Calculations on a $\mathrm{Pt_{Zr}}$ center in a-Zr$_{33.33}$O$_{66.67}$ with HSE06 (remark: this method failed its lab check; a learned potential made the glass) yield a standard deviation of the (-2/-4) trap level above E$_V$ among sites of 0.31 eV.

With HSE06, we obtain for P on Ga's site in amorphous Ga2O3 (remark: this method failed its lab check; a learned potential made the glass; only 2 of 6 sites gave a value) a standard deviation of the (+2/+1) trap level above E$_V$ among sites of 0.30 eV and a standard deviation of the (+1/0) trap level above E$_V$ among sites of 0.00 eV.

Calculations on a $\mathrm{Cu_{i}}$ center in a-Al$_{50}$N$_{50}$ with HSE06 (remark: this method failed its lab check in oxides; a learned potential made the glass) yield a standard deviation of the (+2/+1) trap level above E$_V$ among sites of 0.41 eV, a standard deviation of the (+1/0) trap level above E$_V$ among sites of 0.36 eV, a standard deviation of the (0/-1) trap level above E$_V$ among sites of 0.38 eV and a standard deviation of the (+1/-1) trap level above E$_V$ among sites of 0.32 eV.

With HSE06, we obtain for a $\mathrm{K_{i}}$ center in a-Hf$_{33.33}$O$_{66.67}$ (remark: this method failed its lab check; a learned potential made the glass; the carrier often lies away from the defect) a standard deviation of the (+1/0) trap level above E$_V$ among sites of 0.18 eV.

With HSE06, we obtain for electrons trapped by the film itself in a-Te$_{33.33}$O$_{66.67}$ (remark: this method failed its lab check; a learned potential made the glass) a standard deviation of the (0/-1) trap level above E$_V$ among sites of 0.13 eV, a standard deviation of the (-1/-2) trap level above E$_V$ among sites of 0.24 eV and a standard deviation of the (0/-2) trap level above E$_V$ among sites of 0.12 eV.

With HSE06, we obtain for Ga on Al's site in amorphous Al3O3N (remark: this method failed its lab check in oxides; a learned potential made the glass; the carrier often lies away from the defect) a standard deviation of the (+1/0) trap level above E$_V$ among sites of 0.38 eV.

Calculations on a $\mathrm{O_{i}}$ center in a-Zr$_{18.18}$Al$_{18.18}$O$_{63.64}$ with HSE06 (remark: this method failed its lab check; a learned potential made the glass) yield a standard deviation of the (+1/0) trap level above E$_V$ among sites of 0.26 eV, a standard deviation of the (0/-1) trap level above E$_V$ among sites of 0.23 eV, a standard deviation of the (-1/-2) trap level above E$_V$ among sites of 0.28 eV and a standard deviation of the (0/-2) trap level above E$_V$ among sites of 0.23 eV.

Calculations on a $\mathrm{C_{i}}$ center in a-Zn$_{20}$Sn$_{20}$O$_{60}$ with HSE06 (remark: this method failed its lab check; a learned potential made the glass; only 2 of 6 sites gave a value) yield a standard deviation of the (+2/+1) trap level above E$_V$ among sites of 0.13 eV and a standard deviation of the (+1/0) trap level above E$_V$ among sites of 0.23 eV.